Simulation summary

| crystal | symmetry | functional | remark | total magnetic moment [μB/formula unit] |
|---|---|---|---|---|
| Mn₃BN₃ | P4/mmm | DFT (PBE) | another spin order may be lower | 8.29 |
| BiFePb₂O₆ | C2/m | HSE06 hybrid DFT | not the ground state | 3.00 |
| AlCuPt | P3̄m1 | r2SCAN meta-GGA | - | 0.00 |
| Nb₂Cr₂C₃Si | P3m1 | DFT (PBEsol) | doubtful; another spin order may be lower | 1.36 |
| Ta₃NiS₆ | Cm | r2SCAN meta-GGA | the magnetic order is undecided | 1.66 |
| CeCsCl₄ | Cmcm | r²SCAN+U | - | 0.00 |
| gadolinium gallium garnet (Ga₅Gd₃O₁₂) | - | r2SCAN meta-GGA | the magnetic order is undecided | 0.00 |
| B₄AsP₃ | P3m1 | r2SCAN meta-GGA | - | 0.00 |
| C₅H₈O₄Se₃ | P1 | r²SCAN+D4 | - | 0.00 |
| HAsO₃ | Cm | r²SCAN+rVV10 | - | 0.00 |
| HgHf | Imma | r2SCAN meta-GGA | - | 0.00 |
| B-Ta₂O₅ | - | DFT (PBE) | - | 0.00 |
| Os2Ir2Pt | P3m1 | r2SCAN meta-GGA | - | 0.00 |
| Mn₂Ba₇O₉ | P1̄ | r²SCAN+U | - | 0.00 |
| Sr₃O₅ | Immm | r2SCAN meta-GGA | - | 0.00 |
| HfTi2N4 | P-1 | r2SCAN meta-GGA | - | 0.00 |
| TiCoPb₂O₆ | I4mm | r²SCAN+U | the magnetic order is undecided | 0.00 |
| Hf₂Ti₂O₇ | C2/m | LDA (VWN) | another spin order may be lower | 2.00 |
| monoclinic AgO | - | r²SCANh | - | 0.00 |
| Au₁₂Pd₅Ca₂ | R3̄m | r2SCAN meta-GGA | - | 0.00 |
| Sr₅Ru₈O₂₈ | P1̄ | r2SCAN meta-GGA | - | 0.00 |
| Ga₂Zn₅O₈ | R3m | r2SCAN meta-GGA | - | 0.00 |
| CoPdRb₃O₄ | Cmcm | r2SCAN meta-GGA | - | 0.00 |
| FeLi₂BO₄ | Pc | r²SCAN+U | - | 0.00 |